formula  space group  case  functional  remark  net magnetization [μB per atom]
IrPSe  Pca21  -  r2SCAN+rVV10  -  0.0
Y3Co3Sn  Cmcm  -  r2SCAN  -  0.3
Rh2NiAl  P4/mmm  -  r2SCAN  -  0.0
Cd3In2S6  R3  -  r2SCAN+rVV10  -  0.0
CuTi2Se4  Fd-3m  -  r2SCAN  -  0.1
Cs2NaVI6  P-3m1  applied [1-100]–[0001] shear of +4.5%  MS0  -  0.2
ordered Cd0.2Zn0.8Te  R3m  -  HSE06+D3  -  0.0
Ca4GaN  Cmcm  -  r2SCAN+rVV10  -  0.0
Zr18SnC17  P-31m  -  r2SCAN  -  0.0
Pb2HfO4  P42/mbc  -  r2SCANh  -  0.0
CoAuO2  P63/mmc  -  r2SCAN  -  0.0
NiTa3S6  P6322  -  r2SCAN  -  0.0
Co  P6/mmm  (0001) surface, 8.8 Å film  LDA  -  1.6
SbCN2S2F6  P-1  -  r2SCAN+rVV10  -  0.0
Ce3YS4  Pm-3m  -  r2SCAN  -  0.0
VRu3Si2  P4/mmm  -  PBEsol  doubtful  0.0
ZrFe5O3  P31m  on the lattice of ZrTi5O3  HSE06  -  1.8
Tl4NpTe4  C2/m  -  r2SCAN+rVV10  -  0.0
Rb2FeSe2O6  R-3m  -  HSE06  -  0.4
RbNa2PuF6  R3  -  r2SCAN+U  -  0.5
YUO4  P4/mmm  ε_biax = +0.8% in the (001) plane  PBEsol  -  0.2
Cu2SiSe2S  Cmc21  -  r2SCAN  -  0.0
C10H14ClMnN5O5  P-1  -  r2SCAN+rVV10  -  0.0
RbMnC3N3  Fm-3m  -  r2SCAN  -  0.1
IrNi7  Fm-3m  +1.5% uniaxial strain along [001]  r2SCAN  -  0.7
Mg3IrO6  R-3  -  r2SCAN  -  0.0
Li3CeBi2  P-3m1  -  r2SCAN  -  0.0
Pd3S  Cmcm  -  r2SCAN  -  0.0
MnIr2Al4  -  (0001) thin film, around 13 Å in thickness, indices relative to the ordered structure's axes  HSE06  -  0.5
CaZnSnN2  Pbcn  -  r2SCAN  -  0.0
Mn2FeGe  Cmcm  -  r2SCAN  -  2.1
Ti6ZnBi  P-6m2  -  r2SCAN  -  0.0